First-principles data

According to PET-OMAD-S (machine-learned potential), Cd2OTe [I-42d] (-1.5% biaxial strain in the (100) plane) has a strain energy of 1.427 meV/atom and a mean biaxial stress (tension positive) of -0.588 GPa. According to PET-OMat-S (machine-learned potential), iron chromium sulfide (FeCr2S4) [Fd-3m] (uniaxial strain ε = +1% along [001]) has a strain energy of 0.446 meV/atom and a uniaxial stress (tension positive) of 0.818 GPa. At the PET-OMAD-S (machine-learned potential) level, MgRh4Al3 [Cmmm] ((001) biaxial strain, ε = +0.5%) shows a strain energy of 0.659 meV/atom and a mean biaxial stress (tension positive) of 1.565 GPa. At the DFT (PBEsol) level, CuAu-I Ga0.5Al0.5As ((100) biaxial strain, ε = -0.75%) shows a strain energy of 1.219 meV/atom and a mean biaxial stress (tension positive) of -1.129 GPa. At the PET-OMat-S (machine-learned potential) level, Ta3Cr2 [I4/mmm] (+1.2% biaxial strain in the (001) plane) shows a strain energy of 4.740 meV/atom and a mean biaxial stress (tension positive) of 3.999 GPa. According to PET-OMAD-S (machine-learned potential), TiCu3 [Pmmn] (ε = -1.5% along [100], all other strain components zero) has a strain energy of 2.510 meV/atom and a uniaxial stress (tension positive) of -4.337 GPa. According to r2SCAN meta-GGA, magnesium tetraboride (MgB4) [Pnma] ((001) biaxial strain, ε = +3.6%) has a strain energy of 21.36 meV/atom and a mean biaxial stress (tension positive) of 10.50 GPa. According to EAM (force field), CoPdNi2 [R3m] ((0001) plane strained biaxially by +2.4%, remaining dimensions unchanged) has a strain energy of 14.53 meV/atom and a mean biaxial stress (tension positive) of 7.449 GPa. According to PET-OMat-S (machine-learned potential), Co2Fe3 [C2/m] ((001) plane strained biaxially by +2.4%, remaining dimensions unchanged) has a strain energy of 17.09 meV/atom and a mean biaxial stress (tension positive) of 9.535 GPa. At the PET-OMat-S (machine-learned potential) level, CaSb [P63/mmc] (+4.5% biaxial strain in the (0001) plane) shows a strain energy of 21.75 meV/atom and a mean biaxial stress (tension positive) of 1.512 GPa. At the rev-vdW-DF2 level, Na3H2At [I4/mmm] ((001) biaxial strain, ε = -1%) shows a strain energy of 3.133 meV/atom and a mean biaxial stress (tension positive) of -0.553 GPa. At the PET-OMat-S (machine-learned potential) level, L12 TaCo3 [Pm-3m] (under +2.25% shear between [001] and [110]) shows a strain energy of 3.154 meV/atom and a shear stress component of 3.716 GPa. According to SevenNet-l3i5 (machine-learned potential), Cd3STe2 [Imm2] ((001) biaxial strain, ε = -1%) has a strain energy of 0.740 meV/atom and a mean biaxial stress (tension positive) of -0.365 GPa. According to DFT (PBEsol), KYS2 [R-3m] (+2% biaxial strain in the (11-20) plane) has a strain energy of 5.902 meV/atom and a mean biaxial stress (tension positive) of 1.831 GPa. According to PET-OMat-S+D3(BJ) (machine-learned potential), C8H10 [Pbca] ((100) plane strained biaxially by -4.5%, remaining dimensions unchanged) has a strain energy of 2.714 meV/atom and a mean biaxial stress (tension positive) of -1.254 GPa. At the r2SCAN meta-GGA level, NiAs-type barium oxide [P63/mmc] ((10-10) plane strained biaxially by +2%, remaining dimensions unchanged) shows a strain energy of 7.955 meV/atom and a mean biaxial stress (tension positive) of 3.272 GPa.